DFT results

orthorhombic zinc silver bismuth oxide (Zn$_{2}$AgBiO$_{4}$) (space group Pmc2$_{1}$, no. 26)
functional: PET-OMAD-S (machine-learned potential)
conventional cell volume: 215.1 Å³
number of formula units Z: 2
volume per atom: 13.44 Å³

tetragonal intermetallic Sc$_{6}$AgAuIn$_{4}$ (space group I4/mmm, no. 139)
functional: r2SCAN
volume of the unit cell: 515.3 Å³
number of atoms in the cell: 24

CuInS2 (space group Pnma)
functional: r2SCAN
unit cell volume: 312.5 Å³
number of formula units Z: 4
volume per atom: 19.53 Å³

CuNiS2 (space group I-42d)
functional: r2SCAN
cell volume (Z = 4): 269.9 Å³

tetragonal intermetallic ZrTi$_{2}$Ru (space group P4/mmm, no. 123)
functional: TM
unit cell volume: 67.86 Å³
number of atoms in the cell: 4
volume per atom: 16.97 Å³

BaNiGe3 (space group Cmcm)
functional: r2SCAN
unit-cell volume (Z = 4): 409.6 Å³

hexagonal Si$_{3}$P$_{4}$ (space group P6$_{3}$, no. 173)
functional: PBE
conventional cell volume (14 atoms): 303.7 Å³

beta-cobalt
functional: LDA
unit cell volume: 40.23 Å³
number of atoms in the cell: 4

NaAlSnP2 (space group R3m)
functional: r2SCAN+rVV10
volume of the conventional unit cell (hexagonal axes): 349.6 Å³
number of formula units Z: 3

monoclinic CaNCl (space group C2/m, no. 12)
functional: r2SCAN
conventional cell volume: 244.4 Å³
number of atoms in the cell: 12

orthorhombic intermetallic VNi$_{3}$ (space group Fmmm, no. 69)
functional: r2SCAN
volume of the conventional unit cell (Z = 4): 173.7 Å³

tetragonal intermetallic WPtNi$_{6}$ (space group P4/mmm, no. 123)
functional: PET-OMat-S (machine-learned potential)
cell volume V (8 atoms): 96.01 Å³
volume per atom: 12.00 Å³

orthorhombic bismuth oxide (space group Pccn, no. 56)
functional: PBE
cell volume V: 401.6 Å³
number of formula units Z: 4
volume per atom: 20.08 Å³

Au3AsS4 (space group Pmn21)
functional: PBEsol
cell volume: 381.8 Å³
number of atoms in the cell: 16

B2 CoGa (space group Pm$\bar{3}$m, no. 221)
functional: PET-MAD-S 1.6 (machine-learned potential)
volume of the conventional unit cell (2 atoms): 22.87 Å³
volume per atom: 11.43 Å³

monoclinic tungsten molybdenum carbide (W$_{3}$Mo$_{2}$C$_{5}$) (space group Cm, no. 8)
functional: PBEsol
cell volume: 205.3 Å³
number of formula units Z: 2